Computed values

SrRuRhP2 (I-4m2) was studied in DFT-PBEsol, where its unit cell volume equals 179.4 Å³, its number of formula units Z equals 2 and its volume per atom equals 17.94 Å³.
Within PET-OMat-S (machine-learned potential), Cs4TeHI (I4mm) is found to have a unit cell volume (14 atoms) of 692.9 Å³.
Within MACE-MPA-0+D3(BJ) (machine-learned potential), In8AlGaSb10 (Cm) is found to have a unit cell volume of 1338 Å³ and a number of formula units Z of 2.
NaBa3BiO6 (R-3c) was studied in DFT-r2SCAN, where its unit cell volume (hexagonal axes) equals 1142 Å³ and its number of formula units Z equals 6.
Within rVV10, LiH2I (P2_1/m) is found to have a unit cell volume of 153.5 Å³ and a number of formula units Z of 2.
CsBa2Br5 (I4/mcm) was studied in DFT-PBE, where its unit cell volume (Z = 4) equals 1299 Å³.
Cu2HgSnSe3Te (Cm) was studied in vdW-DF3-opt1, where its unit cell volume (16 atoms) equals 413.4 Å³.
Within SevenNet-l3i5 (machine-learned potential), Sr2HfSnO6 (I4/m) is found to have a unit cell volume (Z = 2) of 276.9 Å³ and a volume per atom of 13.85 Å³.
Within DFT-r2SCAN, K3NaGe2Si2 (Pnma) is found to have a unit cell volume of 1008 Å³ and a number of formula units Z of 4.
Within BEEF-vdW, alpha-pentatantalum trisilicide (I4/mcm) is found to have a unit cell volume (Z = 4) of 511.7 Å³.
Within r²SCAN+U, Mg3Pd5Ti3O19 (P-1) is found to have a unit cell volume of 624.6 Å³ and a number of atoms in the cell of 60.
Within r²SCANh, Bi16Zr7SnO40 (Cm) is found to have a unit cell volume of 1700 Å³, a number of formula units Z of 2 and a volume per atom of 13.28 Å³.